First-principles data

- ZrNb(PO4)3 [R3c], at 300 K: r²SCAN CV 1.81 MJ/(m³ K)
- PdSO3 [P21/m], at 300 K: r²SCAN+rVV10 CV 2.04 MJ/(m³ K)
- monoclinic lithium manganese sulfate, calculated at 300 K: r²SCAN+U CV 2.25 MJ/(m³ K)
- V2Mn2CsO7Cl [Pma2], calculated at 300 K: r²SCAN+U CV 1.92 MJ/(m³ K)
- RbZn2BO3Br2 [R32], calculated at 300 K: r²SCAN CV 1.38 MJ/(m³ K)
- SrRb2P2O6 [C2/m], calculated at 300 K: r²SCAN CV 1.84 MJ/(m³ K)
- kieserite-type CoSeO4·H2O, calculated at 300 K: r²SCAN+U CV 2.42 MJ/(m³ K)